DFT results

[DFT (r2SCAN)] monoclinic Zr2TiNi4P4 (Pm): optical reflectivity R at 450 nm = 45 %, optical reflectivity R at 550 nm = 51 %, optical reflectivity R at 633 nm = 50 %, optical reflectivity R at 650 nm = 51 %
[DFT (r2SCAN)] W2MoS6, two-dimensional structure: formation energy = -0.93 eV per atom